Computed values

formula; space group; method; computed E_gap [eV]
Bi₁₇IrMg₁₈CaNa₁₇; P4mm; HSE; 0.00
ReLi₂F₆; P4₂/mnm; HSE; 4.03
K₂RbTeF; P4/mmm; r2SCAN+rVV10; 2.91
K2LiI2Br; Immm; TASK; 7.15
Pd₂ZrLaSb₂; P3̄m1; PBEsol+DMFT; 0.00
Cu₂BaP₂S₆; P1̄; HSE; 2.96
MnTl₂GeTe₄; I4̄2m; r2SCAN+rVV10; 0.54
ZrSrN₂; I4̄2d; HSE; 3.19